r2SCAN predicts that As2AuLa (space group P4/nmm) has a mean Bader charge (La) of 1.62 e, a mean Bader charge (Au) of -0.29 e and a mean Bader charge (As) of -0.66 e.
r2SCAN predicts that Al6Au12La (space group R-3m) has a mean Bader charge (La) of 1.74 e, a mean Bader charge (Au) of -1.09 e and a mean Bader charge (Al) of 1.88 e.
r²SCAN+rVV10 predicts that CaPSbSrZn (space group Cmc2_1) has a mean Bader charge (Sr) of 1.41 e, a mean Bader charge (Ca) of 1.45 e, a mean Bader charge (Zn) of 0.16 e, a mean Bader charge (Sb) of -1.31 e and a mean Bader charge (P) of -1.71 e.
r2SCAN predicts that VCrC (space group P21212) has a mean Bader charge (V) of 1.09 e, a mean Bader charge (Cr) of 0.71 e and a mean Bader charge (C) of -1.80 e.
r2SCAN predicts that K2NaCa2TiSi7O19(OH) (space group P-1) has a mean Bader charge (O) of -1.61 e.
r²SCAN+rVV10 gives Rb3Se4U (space group P2/c) a mean Bader charge (Rb) of 0.79 e, a mean Bader charge (U) of 2.03 e and a mean Bader charge (Se) of -1.10 e.
r2SCAN predicts that AlPd2Sc (space group P6_3/mmc) has a mean Bader charge (Sc) of 1.67 e, a mean Bader charge (Pd) of -1.63 e and a mean Bader charge (Al) of 1.59 e.
r2SCAN predicts that Nb2O6Sr (space group P-31m) has a mean Bader charge (Sr) of 1.72 e, a mean Bader charge (Nb) of 2.86 e and a mean Bader charge (O) of -1.24 e.